Simulation summary

## rock-salt HgS (space group Fm-3m)
PBEsol results
unit cell volume: 162.6 Å³
number of atoms in the cell: 8

## Mg4Nb2O9 (space group P-3c1)
r2SCAN+rVV10 results
unit cell volume (Z = 2): 320.4 Å³
volume per atom: 10.68 Å³